Computed values

Compound, Symmetry, System, experiment, Method, Remark, Surface energy [J m-2]
ZnBe26Se27, F-43m, (110) surface, -, r2SCAN meta-GGA, -, 0.55
Pt2MnSe6(0001) surface, "P-31m, No. 162", -, -, r2SCAN meta-GGA, -, 0.04
ordered CdS0.2Se0.8(100) surface, "I-4, No. 82", 19.1 Å film, -, HSE06 hybrid DFT, -, 0.62
cubic Laves phase Ir2Tm(311) surface, -, "outermost layer a half-occupied layer of Ir, subsurface Tm", -, r2SCAN meta-GGA, -, 2.18
Ni7Fe3Gd2(001) surface, "Cmmm, No. 65", -, -, r2SCAN meta-GGA, -, 2.07
Ti5VNi4, P4/m, (130) surface, -, r2SCAN meta-GGA, -, 2.01
LiFe3Pt2O9, P63/mcm, (10-13) surface, -, r²SCAN+U, may be polar, 1.54
Ga7Pt3(321) surface, "Im-3m, No. 229", -, -, r2SCAN meta-GGA, -, 1.13
C6N16, P63/m, (0001) surface, -, r2SCAN meta-GGA, -, 0.05
Bi2CdMnO6, R3, (11-23) surface, -, r²SCAN+U, -, 0.80
Ba2Bi2O2S3, C2/m, "(001) surface, ending in half a plane of S over Bi", -, r²SCAN+rVV10, -, 0.57
Rh2O3(II)-type Fe2O3(001) surface, -, "outermost layer a half-occupied layer of O, subsurface O and Fe", Fe2O3 (R-3c): mean surface energy = 1.35 J/m² (300 K), r²SCAN+U, -, 1.51
InAgAu2Sb(11-20) surface, "P3m1, No. 156", 6.4 Å film, -, r2SCAN meta-GGA, -, 0.59
Cu2MgGeTe4, I-42m, (001) surface, -, r2SCAN meta-GGA, -, 0.32
Co2IrSc4(0001) surface, "R-3m, No. 166", 14.2 Å film, -, r2SCAN meta-GGA, -, 1.06
AlAu2(210) surface, "Pnma, No. 62", -, -, r2SCAN meta-GGA, -, 0.80